C6H10N4 (space group P21/c); r2SCAN+rVV10; distance between the nearest hydrogen and nitrogen atoms: 1.03 angstrom; distance between the nearest carbon and hydrogen atoms: 1.09 angstrom; distance between the nearest carbon and nitrogen atoms: 1.29 angstrom
amorphous Al2SiO5, C_i center, avg. over sites; HSE06 hybrid DFT (remark: this method missed its lab check; a learned potential made the glass; HSE06 spreads holes too much in silica; often inside a band); unrelaxed charge transition level from E_VBM, 0 → -1 in the 0 geometry: 5.92 eV; vertical trap depth below the conduction band edge for q = 0 → -1: -0.18 eV; unrelaxed charge transition level from E_VBM, -1 → -2 in the -1 geometry: 6.72 eV; vertical trap depth below the conduction band edge for q = -1 → -2: -0.98 eV
(110)-oriented B2 CsCl surface, outermost layer CsCl, subsurface CsCl; r2SCAN+rVV10; change in distance of the outermost Cs atoms from the slab midplane on relaxation: -0.02 angstrom; change in distance of the outermost Cl atoms from the slab midplane on relaxation: -0.03 angstrom
AgTl2CsBr4 (space group Cmcm); HSE06 hybrid DFT; calculated minimum vertical gap between the valence and conduction bands: 3.32 eV; calculated Eg (with SOC): 3.13 eV; calculated minimum direct band gap with spin-orbit coupling: 3.13 eV
As (space group Cmce); PBEsol+D3(BJ); calculated VBM–CBM gap: 0.00 eV; vs experiment: band gap = 0.3 eV (black arsenic, direct, bulk)
(10-10)-oriented HgRb6Se4 surface (space group P63mc), outermost layer 2 Rb, subsurface Se, from the bulk band edges; r2SCAN+rVV10; surface electron affinity: 1.82 eV
RhYGe (space group Pnma); r2SCAN meta-GGA; ρλ figure of merit along the worst transport axis: 29.3 ×10⁻¹⁶ Ω m²
cubic W2ZrO8 (space group P213); r2SCAN meta-GGA; conduction-band effective mass: 3.20 m_e
Al2SrS4 (space group I422); HSE06+BSE; lowest direct exciton binding energy: 0.461 eV; refractive index at λ = 589 nm from the Bethe–Salpeter equation: 2.272
VNpF6 (space group Fm-3m); HSE06 hybrid DFT; max. abs. magnetic moment per Np atom (within atomic spheres): 2.64 Bohr magnetons; max. abs. magnetic moment per V atom (within atomic spheres): 2.23 Bohr magnetons
In2AgAsTe2 (space group I-4m2); r2SCAN meta-GGA; unit cell dimension a: 4.451 angstrom; cell length c: 19.43 angstrom; density: 5.758 g/cm^3; avg. NN distance rNN: 2.722 angstrom; mean separation ⟨d⟩ between arsenic and its 4 closest neighbors: 2.670 angstrom
wurtzite ZnO (space group P63mc), spin-restricted; r2SCAN+rVV10; density: 5.77 g/cm^3; atomization energy per atom: 3.93 eV/atom; vs experiment: ZnO (P63mc): cohesive energy = 3.7735 eV per atom (enthalpy of atomisation at 298.15 K); ZnO (zincite, P63mc): density = 5.675 g/cm³ (298 K, theoretical, from X-ray diffraction)
ZrTi2Nb (space group P4/mmm); r2SCAN meta-GGA; shear modulus: 31.1 GPa; elastic modulus: 85.1 GPa; Poisson's ratio: 0.37; density: 6.02 g/cm^3; bulk modulus B: 107 GPa; A^U: 0.15
AlKF4 (space group P21/m); r2SCAN meta-GGA; conduction-band effective mass: 0.58 m_e
In6Ir (space group P4/mmm); r2SCAN meta-GGA; lowest zone-centre optic mode frequency (negative when imaginary): 13.48 cm^-1
CaMgScWO6 (space group Cm); HSE06 hybrid DFT; mean atomic volume: 11.5 Å³ per atom
Ca3Li4Si2N6 (space group C2/m); r2SCAN+U ΔSCF, scaled to measurement; est. first 4f-to-5d transition energy of Ce(III) in absorption: 2.29 eV
L12 Cu3Ag (space group Pm-3m), at the lattice parameters of PdCu3; HSEsol; lowest zone-centre optic mode frequency (negative when imaginary): 144.2 cm^-1
Cs2DyErSe4 (space group P-3m1); HSE06 hybrid DFT (remark: 4f levels left out); calculated minimum vertical gap between the valence and conduction bands: 3.43 eV
Pt4Y3Ca (space group I4/mmm); r2SCAN meta-GGA; ρλ figure of merit along the worst transport axis: 11.1 ×10⁻¹⁶ Ω m²
Al4PtNi3 (space group P4/mmm); r2SCAN meta-GGA; bulk modulus K: 183 GPa
tetragonal BaTiO3 (space group P4mm), S on O's site, site 1b at 0.5 0.5 0.04, in the growth that favours it most; r2SCAN with HSE06 band edges (remark: By its imaginary polar vibration the perfect crystal would distort at 0 K, and these numbers are for the undistorted form); ΔEf(q = 0) with the Fermi energy at the VBM: 2.46 eV
BiRbCsF6 (space group P-31c); r2SCAN meta-GGA; number of electrons in occupied 6p states per Bi atom: 0.9; mean energy of the filled bismuth 6p states measured from the valence band edge: -4.76 eV; number of electrons in occupied 2p states per F atom: 5.6; mean energy of the filled fluorine 2p states measured from the valence band edge: -3.22 eV
(001)-oriented RhCuSr3O6 surface (space group C2/c), outermost layer Sr, subsurface O and, on the other side, outermost layer O, subsurface SrCu; r2SCAN meta-GGA; mean surface excess energy per unit area: 1.25 J/m2; mean tensile surface stress τ (in-plane average): 0.3 N/m